We ran r2SCAN + SOC on Ba₂BiInS₅ (space group #36) and found that its intrinsic electron or hole concentration at 900 K is 5.7e+15 cm^-3. We ran r2SCAN + SOC on AuSiAs (space group #5) (remark: The undoped crystal's own electrons and holes change the coefficient by 10 μV/K or more up to 10¹⁸ per cm³ at 600 K and up to 10¹⁹ at 900 K, and the second set's often at heavier doping and lower temperature too. Those values hang on the gap, and on giving electrons and holes the same relaxation time. r2SCAN usually makes a gap too narrow. HSE06 gives these bands a gap of 0.78 eV) and found that its intrinsic electron or hole concentration at room temperature is 1.6e+14 cm^-3, its intrinsic electron or hole concentration at 600 K is 2.1e+17 cm^-3 and its intrinsic electron or hole concentration at 900 K is 3.4e+18 cm^-3. We ran r2SCAN + SOC on InSe₂ (space group #12) (remark: The undoped crystal's own electrons and holes change the coefficient by 10 μV/K or more up to 10¹⁸ per cm³ at 600 K and up to 10¹⁹ at 900 K, and the second set's often at heavier doping and lower temperature too. Those values, of which some even have their sign reversed, hang on the gap, and on giving electrons and holes the same relaxation time. r2SCAN usually makes a gap too narrow. HSE06 gives these bands a gap of 0.87 eV) and found that its intrinsic electron or hole concentration at room temperature is 4.5e+14 cm^-3, its intrinsic electron or hole concentration at 600 K is 2.2e+17 cm^-3 and its intrinsic electron or hole concentration at 900 K is 2.8e+18 cm^-3. We ran HSE06 + SOC on BiSbTe3 (space group P2/m) and found that its intrinsic electron or hole concentration at room temperature is 7.9e+17 cm^-3, its intrinsic electron or hole concentration at 600 K is 9.2e+18 cm^-3 and its intrinsic electron or hole concentration at 900 K is 2.8e+19 cm^-3. We ran r2SCAN + SOC on La₃Ga₄Cl (space group #140) (remark: The undoped crystal's own electrons and holes change the coefficient by 10 μV/K or more up to 10²¹ per cm³ at 300 K, up to 10²¹ at 600 K and up to 10²¹ at 900 K, and the second set's often at heavier doping and lower temperature too. Those values, of which some even have their sign reversed, hang on the overlap, and on giving electrons and holes the same relaxation time. r2SCAN can close a real gap. HSE06 gives these bands no gap) and found that its intrinsic electron or hole concentration at room temperature is 9.8e+20 cm^-3, its intrinsic electron or hole concentration at 600 K is 1.1e+21 cm^-3 and its intrinsic electron or hole concentration at 900 K is 1.2e+21 cm^-3.